{"formula": "RbPu2F7", "sg": "Cmmm", "xc": "r²SCAN+U", "mean Bader basin volume (Rb) [Å³]": 29.6, "mean Bader basin volume (Pu) [Å³]": 18.4, "mean Bader basin volume (F) [Å³]": 17.6}
{"formula": "intermetallic Ca2Pd3AuAl4", "sg": "P-4m2, #115", "xc": "r2SCAN", "mean Bader basin volume (Ca) [Å³]": 14.1, "mean Bader basin volume (Pd) [Å³]": 31.6, "mean Bader basin volume (Au) [Å³]": 29.9, "mean Bader basin volume (Al) [Å³]": 10.0}